Calculated properties

| Formula | Symmetry | System | Theory | Remark | Result |
|---|---|---|---|---|---|
| HgSnI2 | R3m | - | HSE06 | - | calculated direct band gap 1.92 eV; calculated energy gap including spin-orbit interaction 1.75 eV; calculated smallest direct gap including spin–orbit coupling (SOC) 1.75 eV |
| Sr3Nb4O12 | Im-3 | neutral Sr-on-Nb antisite, 38-atom cell, from the pure elements | r²SCAN | doubtful | formation energy 1.24 eV |
| Si4CS6 | #216 | - | evGW0 from r2SCAN | - | E_g^dir (evGW₀) 3.10 eV |
| Pm2O3 | Ia-3 | - | r²SCAN | - | bulk modulus K 137 GPa |
| NbFeRh2 | P4/mmm | - | r2SCAN + spin-orbit coupling | - | spin contribution to the magnetization 0.55 T |
| G-phase Sc6Ni7Al16 | - | - | r²SCAN | - | saturation magnetic polarisation J_s 0.054 T; spin polarization at E_F 7 % |
| Pb6CdTe7 | R-3 | - | r2SCAN+rVV10 | - | net spin moment 0.00 μB/atom |
| TlSnCl3 | #63 | - | r2SCAN+rVV10 shifted to the HSE06 gap | - | RI (long-wavelength limit) 2.20; clamped-ion dielectric permittivity ε(∞) 4.84; index of refraction n for 589 nm light 2.33; long-wavelength birefringence 0.082; Δn(589 nm) 0.124; Abbe coefficient 12 |
| Ba2MgBi2 | Ibam | - | r2SCAN + spin-orbit coupling | The undoped crystal's own electrons and holes change the coefficient by 10 μV/K or more up to 10¹⁸ per cm³ at 600 K and up to 10¹⁹ at 900 K, and the second set's often at heavier doping and lower temperature too. Those values hang on the gap, and on giving electrons and holes the same relaxation time. r2SCAN usually makes a gap too narrow. HSE06 gives these bands a gap of 0.51 eV | electrical conductivity per relaxation time σ/τ of the undoped material at room temperature 0.00050 ×10¹⁸ per Ω m s; electrical conductivity per relaxation time σ/τ of the undoped material at 600 K 0.080 ×10¹⁸ per Ω m s; electrical conductivity per relaxation time σ/τ of the undoped material at 900 K 0.60 ×10¹⁸ per Ω m s |
| AgF | #194 | - | r²SCAN | - | mean net atomic charge of Ag from Bader analysis 0.75 e; mean net atomic charge of F from Bader analysis -0.75 e |
| Sr6N3Br2F | P-3m1 | - | r²SCAN | - | average electron effective mass 0.46 m_0 |
| Y3CuO6 | #2 | H_i, μ_i fixed by the host's decomposition phases | r2SCAN with HSE06 band edges | - | defect formation energy at the valence band maximum (q = +1) -0.67 eV; defect formation energy at the valence band maximum (q = 0) 0.78 eV |